Calculated properties

r²SCAN gives BaGa2SiS6 (P1) (300 K) a cubic forces at classical thermal displacements percent of harmonic of 17, a four phonon percent of heat carrying phonons scattering of 11 and a tunnelling percent of conductivity of 10.
r²SCAN predicts that Ga5P3Se2S (Pmm2) (at 300 K) has a cubic forces at classical thermal displacements percent of harmonic of 16, a four phonon percent of heat carrying phonons scattering of 13 and a tunnelling percent of conductivity of 1.